First-principles data

Nb2 O3 Ta1 (P4/mmm, no. 123) was studied in DFT-r2SCAN, where its E_form equals -2.20 eV per atom.